Computed values

compound	space group	system	theory	cleavage energy per unit area [meV Å⁻²]	mean in-plane tensile surface stress [N/m]
niobium telluride Nb2Te	P4/nmm	(001) face, Te termination above Nb	r2SCAN+rVV10	32.0	0.1